Simulation summary

r²SCAN predicts that rhombohedral CdGaSbSe (#160) has a volume of the unit cell (hexagonal axes, Z = 3) of 346.4 Å³.

OFR2 predicts that m-gallium(II) telluride has a volume of the unit cell (24 atoms) of 724.6 Å³ and a volume per atom of 30.19 Å³.

B3LYP gives cubic dysprosia (Dy2O3) (#206) a volume of the unit cell (80 atoms) of 1222 Å³ and a volume per atom of 15.28 Å³.

r²SCAN gives Ru5Si4 (Pnma) a volume of the unit cell (Z = 4) of 455.0 Å³.